DFT results

compound & symmetry & method & Sn root mean square displacement (1D RMSD) at 0 K [Å] & Ge root mean square displacement (1D RMSD) at 0 K [Å] & Te root mean square displacement (1D RMSD) at 0 K [Å] \\
\hline
Sn3GeTe4 & R3m & r²SCAN+rVV10 & 0.046 & 0.052 & 0.042 \\